DFT results

As₂Ga₂InSb in No. 44 by r2SCAN meta-GGA -> cell volume (12 atoms) 319.3 Å³
ordered Hg₀.₅Zn₀.₅Se in No. 160 by Stillinger-Weber (force field) -> cell volume (hexagonal axes, 12 atoms) 303.3 Å³
In₂ZnZr₃ in No. 123 by DFT (PBEsol) -> unit cell volume 120.4 Å³, number of atoms in the cell 6, volume per atom 20.07 Å³
GaMn in No. 221 by RPBE (remark: not the ground state) -> unit cell volume 31.02 Å³, number of formula units Z 1